{"formula": "LaInS2", "sg": "P63/mmc", "xc": "r2SCAN+rVV10", "S 3p orbital occupancy per atom": 4.7, "occupied S 3p band centre relative to the VBM [eV]": -2.49}
{"formula": "R-3m PtCoO2(01-12) on R-3m NaHF2(01-12)", "xc": "r2SCAN+rVV10", "remark": "this method failed a lab check: work of separation", "W_sep [J m⁻²]": 0.51}